Computed values

Cu15Co in P-6m2, #187 was studied in PBEsol+DMFT, where its electronic heat capacity coefficient γ equals 30.58 mJ/(mol K²).
FeNi6Al3 in P21/m was studied in DFT (r2SCAN), where its energy above hull equals 68 meV/atom, its cohesive energy equals 4.74 eV/atom, its states at Fermi level equals 0.59 per eV per atom, its unenhanced Sommerfeld coefficient equals 13.9 mJ/(mol K²) and its density equals 7.11 g/cm³.